Computed values

r²SCAN+rVV10 run on RbGdTe4 (space group P4/nbm) finished: 1D u_rms(Rb) at 0 K = 0.055 angstrom, 1D u_rms(Gd) at 0 K = 0.037 angstrom, 1D u_rms(Te) at 0 K = 0.042 angstrom